Calculated properties

CoPt3Al4 [#146] | EAM (force field) | unit cell volume (hexagonal axes): 355.3 Å³ | number of formula units Z: 3 | volume per atom: 14.80 Å³
TiPt2S5Se [#8] | r2SCAN+D3(BJ) | unit cell volume (18 atoms): 348.6 Å³ | volume per atom: 19.37 Å³
Hf3S4Te2 [C2/m] | HSE06+D3(BJ) | cell volume V: 440.4 Å³ | number of atoms in the cell: 18
Ta2MoC3 [P-3m1] | PET-OMat-S (machine-learned potential) | volume of the unit cell (6 atoms): 65.78 Å³